When tetragonal CaSrF4 (I41/amd, no. 141) is calculated with derived from diffusion Monte Carlo on cohesion (with LDA's fixed nodes) and from the RPA on formation and cohesion (on r2SCAN's orbitals), the amount by which the random phase approximation underestimates the cohesive energy is 0.20 eV/atom.